DFT results

Crystal; Space group; Case; Functional; Result
Y3InN; Pm-3m; -; AM05; lowest ω_opt(Γ) (< 0 if imaginary) 113.4 cm^-1
rhombohedral Bi2CaO4; R-3m; at the lattice parameters of SrBi2O4; rVV10; lowest ω_opt(Γ) (< 0 if imaginary) 41.32 cm^-1
Rb3LuCl6; R-3; -; optPBE-vdW; lowest ω_opt(Γ) (< 0 if imaginary) 35.99 cm^-1
tetragonal ordered AlAs0.25Sb0.75; P-4m2; -; PBEsol; lowest ω_opt(Γ) (< 0 if imaginary) 55.20 cm^-1
hexagonal AlMoB4; P6/mmm; -; LDA; lowest ω_opt(Γ) (< 0 if imaginary) 142.2 cm^-1
rhombohedral ordered Ge0.7Si0.3; R3m; ε_biax = +0.8% in the (11-20) plane; Tersoff (force field); lowest ω_opt(Γ) (< 0 if imaginary) 65.56 cm^-1
trigonal Zr6O2N; P-31m; -; PBEsol; lowest ω_opt(Γ) (< 0 if imaginary) 119.0 cm^-1
monoclinic ZrBaAsPO8; Cm; -; r²SCAN; "lowest ω_opt(Γ) (< 0 if imaginary) 20.37 cm^-1; one-third of the trace of the high-frequency dielectric tensor 2.997; direction-averaged n(0) 1.731"